According to r²SCAN + spin-orbit coupling, BaMnRuO6 (P312) has a Ru orbital moment for magnetization along [120] of -0.047 μB.
At the r²SCAN + spin-orbit coupling level, Mg3 O4 V1 (Cmmm) shows a m_orb(V) for M ∥ b of -0.021 μB and an orbital moment of V for a-axis magnetisation of -0.022 μB.
According to r²SCAN + spin-orbit coupling, Mn3 Pd1 Pt4 (Cmmm) has an orbital magnetic moment of palladium with spins along c of 0.005 μB.
At the r²SCAN + spin-orbit coupling level, Cr3 Mg2 Ni1 S8 (R-3m) shows an orbital magnetic moment of nickel with spins along c of 0.043 μB and an orbital moment of Ni for a-axis magnetisation of 0.040 μB.
At the r²SCAN + spin-orbit coupling level, Cr1 Ru1 Ta1 Ti1 (P4mm) shows an orbital magnetic moment of titanium with spins along c of 0.002 μB, an orbital magnetic moment of tantalum with spins along c of -0.021 μB, an orbital magnetic moment of chromium with spins along c of -0.017 μB, an orbital moment of Ti for a-axis magnetisation of -0.006 μB and an orbital moment of Ta for a-axis magnetisation of -0.019 μB.
At the r²SCAN + spin-orbit coupling level, Ni1 Pt2 Ru2 (I4/mmm) shows an orbital magnetic moment of nickel with spins along c of 0.039 μB.
At the r²SCAN + spin-orbit coupling level, Al3 Fe1 Sc3 Sn2 (P-62m) shows an orbital magnetic moment of scandium with spins along c of -0.004 μB and a m_orb(Sc) for M ∥ b of -0.002 μB.
At the r²SCAN + spin-orbit coupling level, Sr2MnGaO5 (Fmmm) shows an orbital magnetic moment of manganese with spins along c of -0.023 μB.